Computed values

Crystal; Symmetry; System; Functional; Remark; Result
Ba4Ta2O9; P63/m; self-trapped electron polaron; r2SCAN meta-GGA; -; "trapping energy 0.61 eV; level below conduction band 1.82 eV; distortion energy 1.21 eV"
CaB4S7; Pmn21; hole self-trapping; r2SCAN meta-GGA; -; "trapping energy 0.28 eV; level above valence band 0.67 eV; distortion energy 0.39 eV; hopping barrier 0.10 eV"
chalcopyrite InGaP2; -; self-trapped electron polaron; r2SCAN meta-GGA; no self-trapped carrier was found; trapping energy 0.00 eV
Ba2Si3O8; P21/c; hole self-trapping; r2SCAN meta-GGA; -; "trapping energy 1.16 eV; level above valence band 2.64 eV; distortion energy 1.48 eV"
LaCuTeS; P21/c; self-trapped electron polaron; r2SCAN meta-GGA; no self-trapped carrier was found; trapping energy 0.00 eV